Ca in 10 nm of Ga19In17N36 by HSE06 multiphonon and radiative capture in SRH statistics => log10 of the SRH lifetime -6.00 s